Computed values

Ti3Co13 (P-6m2, hexagonal), at a pressure of 4 GPa by GGA-PBEsol → electronic density of states near the Fermi level (within about 0.4 eV) 1.149 states/eV per atom, spin polarization near the Fermi level -34.87 %, highest spin magnetic moment among all atomic sites 1.524 μ_B
Ta4AlGe (I422, tetragonal) by rev-vdW-DF2 → calculated E_g 0.00 eV
Mg2TeO5 (Cmcm, orthorhombic) by rMS-RPBEl → harmonic average of the effective mass of holes over crystal directions 2.546 m_e
MgPd2PtO6 (Cmmm, orthorhombic), n-type carriers by r2SCAN+SOC (remark: The undoped crystal's own electrons and holes change the coefficient by 10 μV/K or more up to 10²⁰ per cm³ at 300 K, up to 10²¹ at 600 K and up to 10²¹ at 900 K, and the second set's often at heavier doping and lower temperature too. Those values, of which some even have their sign reversed, hang on the gap, and on giving electrons and holes the same relaxation time. r2SCAN usually makes a gap too narrow. HSE06 gives these bands a gap of 0.32 eV) → peak relaxation-time-normalized power factor at room temperature with S at least 100 μV K⁻¹ in absolute value 9.5 ×10¹⁰ W/(m K² s)
FrNa2AsS4(100) surface (I-42m, tetragonal), slab thickness = 10.8 Å by SCAN+rVV10 → E_vac − E_CBM 3.29 eV
Bi4Te5S (R-3m, rhombohedral) by r2SCAN meta-GGA → volume 34.8 A^3/atom
Ga7BN8(001) surface (Cm, monoclinic) by r2SCAN meta-GGA → γ_surf 1.56 J m⁻²
Lu5Se4S (I4/mmm, tetragonal), biaxial ε_∥ = -1%, (001) plane by PET-MAD-S 1.6 (machine-learned potential) → strain energy E_s 3.291 meV atom⁻¹, average in-plane stress (σ_xx + σ_yy)/2 (tensile > 0) -2.499 GPa
Sr2LaGaSe5 (Cmc21) by r2SCAN+rVV10 → electron effective mass m* 0.27 m_e
Na3NdSc2Te6 (C2/m, monoclinic), hydrogen interstitial (H_{i}), at the allowed chemical potentials that minimize its formation energy by r2SCAN+rVV10 with HSE06 band edges (remark: further charges may be stable) → E_form at the VBM (q = +1) 1.23 eV, E_form at the VBM (q = -1) 2.48 eV
Ba2SrCaTe4 (P2/m, monoclinic), temperature: 600 K by r2SCAN+rVV10 → single-grain lattice thermal conductivity κ_l (a axis, 100 nm grain) 1.6 W/(m K), phonon thermal conductivity in the b direction inside one 100 nm grain 1.7 W/(m K), lattice thermal conductivity κ_L of an individual 100 nm crystallite along the c axis 1.7 W/(m K)
CdZnTeSe (Cc, monoclinic) by r2SCAN+rVV10 → energy offset between the first and second valence bands 0.02 eV
TiAl(101) coating on LiCl(110) (rock salt type) by r2SCAN+rVV10 (remark: this method failed a lab check: a work of adhesion's change between two substrates) → reversible work per unit area to separate the interface into two free surfaces 0.90 J m⁻², work of adhesion (limited to the metal's work of cohesion) 0.90 J m⁻², contact angle θ 124 deg
Mg2Pd4In3 (P-3m1) by r2SCAN meta-GGA → ε_2^inter(3 eV) 9.5, ε_2^inter(5 eV) 6.0
CsPH2 (Imm2) by r2SCAN+rVV10 → electron density-of-states effective mass 1.2 m_e, conduction band effective density of states N_c at room temperature 3.1e+19 cm^-3, energy distance from the lowest conduction band to the next 2.41 eV, hole effective mass m_p* 0.83 m_e, density of states effective mass of holes 1.0 m_e, hole effective density of states (Nv) at room temperature 2.6e+19 cm^-3
cubic BaNbO3 by HSE06 hybrid DFT → theoretical density 6.80 g cm⁻³, decomposition energy (negative if stable) 6 meV atom⁻¹